Computed values

Q: What does r2SCAN+rVV10 give for C16H18Cu4I4N6 in P-1?
A: The E(VB) − E(VB−1) is 0.00 eV.

Q: What does DFT-r2SCAN give for NpIn3 in Pm-3m?
A: The magnetization M is 0.00 μ_B/atom.

Task: estimate the DFT-r2SCAN result for rubidium ozonide in P21.
Answer: CBM effective mass 11.00 m_e

Task: estimate the MACE-MPA-0 (machine-learned potential) result for AgCu5 in P4/mmm.
Answer: lowest ω_opt(Γ) (< 0 if imaginary) 74.96 1/cm